Calculated properties

BiAl(BO3)2 [C2] | r2SCAN+D3 | mass density 4.68 g cm⁻³ | decomposition energy (negative if stable) 47 meV per atom
Cs3CdTl5 [Cmcm] | r2SCAN+rVV10 | mass density 7.00 g cm⁻³ | decomposition energy (negative if stable) 29 meV per atom | cohesive energy E_c 1.88 eV/atom | electronic density of states at the Fermi level N(E_F) 0.36 per eV per atom
Mn5FeCo2As2 [P42/mmc] | r2SCAN | mass density 7.18 g cm⁻³ | cohesive energy E_c 3.81 eV/atom | electronic density of states at the Fermi level N(E_F) 0.39 per eV per atom
TbRu2P2 [I4/mmm] | r2SCAN | mass density 9.01 g cm⁻³ | decomposition energy (negative if stable) -31 meV per atom | electronic density of states at the Fermi level N(E_F) 0.37 per eV per atom